DFT results

NbO₆SnTa in Cm, (010) surface, 7.7 Å film | GGA-PBEsol | surface energy: 0.53 J/m²
Al₂Ca₃Ge₃O₁₂ in Ia-3d, (110) surface | r²SCAN | surface energy: 1.55 J/m²